Within r2SCAN+rVV10, Ga2RaI8 in C2/m is found to have a volume of the conventional unit cell of 968.7 Å³ and a number of atoms in the cell of 22.
ThBaRb2S4 in P2/m was studied in r2SCAN+D3(BJ)-ATM+SOC, where its volume of the conventional unit cell (Z = 1) equals 254.7 Å³ and its volume per atom equals 31.84 Å³.
Within PET-OMat-S (machine-learned potential), Mo3Ti3SiGe2 in P-62m is found to have a volume of the conventional unit cell of 140.2 Å³, a number of atoms in the cell of 9 and a volume per atom of 15.58 Å³.
La6As2SbBi2P in C2/m was studied in MACE-MPA-0 (machine-learned potential), where its volume of the conventional unit cell (24 atoms) equals 781.3 Å³.